| crystal | space group | method | remark | result |
|---|---|---|---|---|
| TaTi3Si4 | Pmm2 | rSCAN | doubtful: it includes the strain energy of another functional's geometry | formation energy -0.4 eV per atom |
| TiVW2 | P4/mmm | DFT (PBEsol) | - | B_0 227 GPa |
| Ge2PtRhZn4 | P-6m2 | DFT (r2SCAN) | metallic, and in good metals electrons carry most of the heat | B/G ratio 3.05; compressional wave velocity 4.51 km/s; transverse speed of sound 2.15 km/s; average speed of sound 2.42 km/s; T_Debye 289 K; minimum phonon thermal conductivity 0.79 W/(m K) |
| O8P2RaU | C2/c | r2SCAN+U shifted to the HSE06 gap | - | direct absorption onset at α = 1 μm⁻¹ 3.71 eV; theoretical absorption onset relative to the band gap 0.35 eV; direct absorption onset at α = 10 μm⁻¹ 6.20 eV; direct-transition absorption coefficient α(589 nm) 0.00 per μm; photovoltaic efficiency limit of a 0.5 μm film from direct optical transitions 0.7 % |